DFT results

Within PBEsol+DMFT, Cr4MnCaSe8 (space group F-43m, #216) (uniaxial [111] strain of +1%, laterally clamped) is found to have a largest long-lived d-shell local moment in the paramagnetic state of 4.802 μ_B and a highest instantaneous on-site magnetic moment of the d electrons of 4.823 μ_B.

GaAsS4 (space group I-4, #82) (with the lattice vectors of InAsS4) was studied in HSE06, where its calculated energy gap equals 3.11 eV.

Fe4TaMg (space group F-43m, #216) was studied in r²SCAN, where its Mg magnetic moment equals -0.14 μ_B, its Ta magnetic moment equals -0.91 μ_B and its Fe magnetic moment equals 2.29 μ_B.

Within PBEsol, Au2InAsS4 (space group P1, #1) is found to have a lowest q = 0 optical phonon frequency ν_opt (minus sign if imaginary) of 29.79 cm^-1, an average ε_∞ of 9.266 and an isotropically averaged refractive index n(λ → ∞) of 3.044.

A Se_As center in Ca8SrAs6 (space group R-3, #148) was studied in r2SCAN+rVV10 with HSE06 band edges (remark: further charges may be stable), where its charge-state transition level (0/+1) referenced to the VBM equals 1.99 eV and its donor ionization energy (0/+1) equals 0.06 eV.

Within OFR2, RuNiCuAl2 (space group I4mm) (+2.4% uniaxial strain along [110], other dimensions held) is found to have a density of states within about 0.2 eV of the Fermi energy of 0.455 states/eV per atom.

Pt6WV (space group P-6m2, #187) was studied in r²SCAN, where its modulus of rigidity equals 103 GPa, its elastic modulus equals 275 GPa, its Poisson's ratio equals 0.33, its mass per unit volume equals 19.4 g/cm3, its bulk modulus under hydrostatic loading equals 277 GPa and its universal anisotropic index equals 0.35.

The (001) facet of NbBa2N3 (space group C2/c, #15) (N-terminated, with Ba beneath, from the bulk band edges) was studied in HSE06, where its E_vac − E_CBM equals 1.46 eV.